Calculated properties

When Ca4RuO6 in R-3c is calculated with PBEsol+U, the total (electronic + ionic) dielectric constant is 17.3. When copper zinc silicon selenide in I-4 (600 K) is calculated with r²SCAN, the size of cubic forces relative to harmonic forces in per cent for classical thermal motion is 29, the four-phonon share of heat-carrying phonon scattering in per cent is 22 and the Wigner coherence term as a percentage of total κ$_L$ is 8. When MgPd5Au2 in I4/mmm is calculated with r²SCAN, the ħω_p is 5.66 eV, the r.m.s. Fermi speed is 5.62 ×10⁵ m/s, the product of electrical resistivity ρ and carrier mean free path λ is 10.3 ×10⁻¹⁶ Ω m², the ω$_p$,min is 5.14 eV, the maximum Drude plasma frequency is 5.90 eV and the product of bulk resistivity and mean free path (ρ$_{0λ}$) along the optimal axis is 9.12 ×10⁻¹⁶ Ω m². When Ge5HfN8 in R-3m is calculated with GLLB-SC, the conduction-band effective mass is 0.18 m_e. We ran r²SCAN on ScAgCuIn in F-43m and found that its lowest zone-center optical phonon frequency (negative if imaginary) is 102.6 cm-1. We ran r²SCAN with HSE06 band edges on interstitial Si ($\mathrm{Si_{i}}$) in barium tetragermanate-type BaSi$_4$O$_9$ in P321 and found that its acceptor ionization energy (0/-1) is 4.89 eV, its E$_{CBM}$ - E(0/-1) is 1.57 eV, its E(-1/-2) - E$_{VBM}$ is 5.31 eV and its E$_{CBM}$ - E(-1/-2) is 1.14 eV. We ran PBE0 on the La–Al complex ($\mathrm{La_{Hf}}$–$\mathrm{Al_{Zr}}$) in ordered Hf$_{0.5}$Zr$_{0.5}$O$_2$ in Pc (chemically ordered alloy) (remark: the host may rearrange around Al_Zr–La_Hf(+2); the host may rearrange around Al_Zr(+1); the host may rearrange around La_Hf(+1)) and found that its binding energy of the complex (positive means attraction) for ($\mathrm{Al_{Zr}}$-$\mathrm{La_{Hf}}$)$^{+2}$ from $\mathrm{Al_{Zr}}^{+1}$ + $\mathrm{La_{Hf}}^{+1}$ is 1.33 eV. We ran HSE on the H–Ga complex ($\mathrm{H_{i}}$–$\mathrm{Ga_{Zn}}$) in B4 zinc monoxide and found that its binding energy of the complex (positive means attraction) for Fermi level at the valence band maximum is -0.53 eV, its binding energy of the complex (positive means attraction) for Fermi level in the middle of the gap is -0.53 eV, its binding energy of the complex (positive means attraction) for Fermi level at the conduction band minimum is -0.53 eV and its binding energy of the complex (positive means attraction) for neutral pair from neutral constituents is -0.53 eV.